First-principles data

| Compound | Symmetry | Functional | Result |
|---|---|---|---|
| KVO2(SO4)·3H2O | P21 | r2SCAN | magnitude of C_Q(V) 9.44 MHz; V NQR frequency ν_NQR (highest line) 1.83 MHz; V_zz at the S nucleus -3.17 ×10²¹ V/m²; quadrupole asymmetry parameter for sulfur 0.29; magnitude of C_Q(S) 5.32 MHz; S NQR frequency ν_NQR (highest line) 2.70 MHz |
| Mn2FeCuN | P4/mmm | r2SCAN | magnitude of C_Q(N) 0.329 MHz; N NQR frequency ν_NQR (highest line) 0.247 MHz |
| SnCo₃Sc₂ | P6₃/mmc, #194 | r2SCAN | magnitude of C_Q(Co) 6.54 MHz; Co NQR frequency ν_NQR (highest line) 1.34 MHz |
| PuK₂I₄Cl₂ | C2/m, #12 | r2SCAN+U | magnitude of C_Q(I) 276 MHz; I NQR frequency ν_NQR (highest line) 78.8 MHz; V_zz at the Cl nucleus 3.86 ×10²¹ V/m²; quadrupole asymmetry parameter for chlorine 0.09; magnitude of C_Q(Cl) 7.62 MHz; Cl NQR frequency ν_NQR (highest line) 3.82 MHz |
| ThCaBr₆ | Pmma, #51 | r2SCAN+rVV10 | magnitude of C_Q(Th) 1485 MHz; Th NQR frequency ν_NQR (highest line) 434 MHz |
| CeCaLi₆O₆ | P3̄1c, #163 | r2SCAN | magnitude of C_Q(O) 0.944 MHz; O NQR frequency ν_NQR (highest line) 0.271 MHz |
| BiZn₂La₅ | I4/mcm, #140 | r2SCAN | magnitude of C_Q(Bi) 337 MHz; Bi NQR frequency ν_NQR (highest line) 56.1 MHz |
| PdMnNaO₄ | Imma, #74 | r2SCAN+U | magnitude of C_Q(Mn) 38.1 MHz; Mn NQR frequency ν_NQR (highest line) 10.4 MHz |
| RuCoMn₂ | Imm2, #44 | r2SCAN | magnitude of C_Q(Ru) 25.6 MHz; Ru NQR frequency ν_NQR (highest line) 7.26 MHz |
| LaSrON | Pbcm, #57 | r2SCAN | magnitude of C_Q(La) 29.7 MHz; La NQR frequency ν_NQR (highest line) 6.31 MHz; V_zz at the O nucleus 0.44 ×10²¹ V/m²; quadrupole asymmetry parameter for oxygen 0.96; magnitude of C_Q(O) 0.273 MHz; O NQR frequency ν_NQR (highest line) 0.073 MHz |
| SrNiTiS3 | P21/m | r2SCAN | magnitude of C_Q(Ni) 6.71 MHz; Ni NQR frequency ν_NQR (highest line) 3.67 MHz; V_zz at the Ti nucleus -3.51 ×10²¹ V/m²; quadrupole asymmetry parameter for titanium 0.56; magnitude of C_Q(Ti) 20.9 MHz; Ti NQR frequency ν_NQR (highest line) 4.34 MHz |
| Pb₂RaBr₆ | P3̄1m, #162 | r2SCAN+rVV10 | magnitude of C_Q(Br) 91.4 MHz; Br NQR frequency ν_NQR (highest line) 45.9 MHz |
| InAuTi₂ | Pmmn, #59 | r2SCAN | magnitude of C_Q(In) 181 MHz; In NQR frequency ν_NQR (highest line) 29.6 MHz |
| Ca(SCN)₂·2H₂O | Pnma, #62 | r2SCAN+rVV10 | magnitude of C_Q(O) 8.40 MHz; O NQR frequency ν_NQR (highest line) 2.30 MHz |
| Rh₃NbLa₂As₄ | P4̄m2, #115 | r2SCAN | magnitude of C_Q(Nb) 21.0 MHz; Nb NQR frequency ν_NQR (highest line) 3.50 MHz |
| RhRuHfSc | P4mm, #99 | r2SCAN | magnitude of C_Q(Hf) 236 MHz; Hf NQR frequency ν_NQR (highest line) 50.6 MHz; V_zz at the Ru nucleus 2.30 ×10²¹ V/m²; quadrupole asymmetry parameter for ruthenium 0.00; magnitude of C_Q(Ru) 25.5 MHz; Ru NQR frequency ν_NQR (highest line) 7.66 MHz |
| CsNpVBr6 | P312 | r2SCAN+U | magnitude of C_Q(V) 0.417 MHz; V NQR frequency ν_NQR (highest line) 0.089 MHz; V_zz at the Br nucleus -11.7 ×10²¹ V/m²; quadrupole asymmetry parameter for bromine 0.74; magnitude of C_Q(Br) 87.4 MHz; Br NQR frequency ν_NQR (highest line) 47.6 MHz |
| ZnRh₅Ca₂Si₂ | P4/mbm, #127 | r2SCAN | magnitude of C_Q(Zn) 4.95 MHz; Zn NQR frequency ν_NQR (highest line) 1.48 MHz; V_zz at the Si nucleus -0.72 ×10²¹ V/m²; quadrupole asymmetry parameter for silicon 0.85 |
| Rh₂MgCaGe₂ | P4mm, #99 | r2SCAN | magnitude of C_Q(Mg) 2.64 MHz; Mg NQR frequency ν_NQR (highest line) 0.793 MHz; V_zz at the Rh nucleus -2.19 ×10²¹ V/m²; quadrupole asymmetry parameter for rhodium 0.24 |
| 2H-MoS₂ | P6₃/mmc, #194 | r2SCAN+rVV10 | magnitude of C_Q(S) 9.41 MHz; S NQR frequency ν_NQR (highest line) 4.70 MHz |
| InSrBa₂ | I4̄, #82 | r2SCAN | magnitude of C_Q(In) 94.0 MHz; In NQR frequency ν_NQR (highest line) 15.4 MHz |
| Co₂LaC₂ | I4/mmm, #139 | r2SCAN | magnitude of C_Q(Co) 10.8 MHz; Co NQR frequency ν_NQR (highest line) 2.31 MHz; V_zz at the C nucleus -0.12 ×10²¹ V/m²; quadrupole asymmetry parameter for carbon 0.00 |
| ZrNiRhPd | Pmmm | r2SCAN | magnitude of C_Q(Ni) 5.19 MHz; Ni NQR frequency ν_NQR (highest line) 2.82 MHz; V_zz at the Rh nucleus -8.05 ×10²¹ V/m²; quadrupole asymmetry parameter for rhodium 0.23; V_zz at the Pd nucleus -6.76 ×10²¹ V/m²; quadrupole asymmetry parameter for palladium 0.71 |
| InAgBaGe₂ | I4̄m2, #119 | r2SCAN | magnitude of C_Q(Ge) 39.6 MHz; Ge NQR frequency ν_NQR (highest line) 6.47 MHz |
| CrLiCs₂I₆ | P3̄m1, #164 | r2SCAN+U+rVV10 | magnitude of C_Q(Li) 0.016 MHz; Li NQR frequency ν_NQR (highest line) 0.008 MHz; V_zz at the Cr nucleus 0.048 ×10²¹ V/m²; quadrupole asymmetry parameter for chromium 0.57; magnitude of C_Q(Cr) 0.173 MHz; Cr NQR frequency ν_NQR (highest line) 0.091 MHz |
| AuMn₂MgN | P4/mmm, #123 | r2SCAN | magnitude of C_Q(Mn) 73.5 MHz; Mn NQR frequency ν_NQR (highest line) 21.8 MHz; V_zz at the N nucleus -1.74 ×10²¹ V/m²; quadrupole asymmetry parameter for nitrogen 0.00; magnitude of C_Q(N) 0.862 MHz; N NQR frequency ν_NQR (highest line) 0.647 MHz |
| GaZnCa₃ | Cmcm, #63 | r2SCAN | magnitude of C_Q(Ga) 2.90 MHz; Ga NQR frequency ν_NQR (highest line) 1.47 MHz |
| Ba(SCN)Cl·H₂O | Pnma, #62 | r2SCAN+rVV10 | magnitude of C_Q(N) 2.19 MHz; N NQR frequency ν_NQR (highest line) 1.67 MHz; V_zz at the H nucleus 3.96 ×10²¹ V/m²; quadrupole asymmetry parameter for hydrogen 0.12; magnitude of C_Q(H) 0.274 MHz; H NQR frequency ν_NQR (highest line) 0.214 MHz |
| ZrHTeBr | R3m | r2SCAN+rVV10 | magnitude of C_Q(H) 0.037 MHz; H NQR frequency ν_NQR (highest line) 0.028 MHz; V_zz at the Te nucleus -6.53 ×10²¹ V/m²; quadrupole asymmetry parameter for tellurium 0.00; V_zz at the Br nucleus 5.84 ×10²¹ V/m²; quadrupole asymmetry parameter for bromine 0.00 |
| Al₄Ga₃MgCa₂ | P4̄m2, #115 | r2SCAN | magnitude of C_Q(Mg) 6.99 MHz; Mg NQR frequency ν_NQR (highest line) 2.10 MHz |
| VFr₂Se₂S | C2/m, #12 | r2SCAN+rVV10 | magnitude of C_Q(S) 3.04 MHz; S NQR frequency ν_NQR (highest line) 1.53 MHz |
| NiZrScSi₂ | C2/m, #12 | r2SCAN | magnitude of C_Q(Zr) 20.8 MHz; Zr NQR frequency ν_NQR (highest line) 5.94 MHz; V_zz at the Ni nucleus 2.16 ×10²¹ V/m²; quadrupole asymmetry parameter for nickel 0.93; magnitude of C_Q(Ni) 8.46 MHz; Ni NQR frequency ν_NQR (highest line) 4.80 MHz |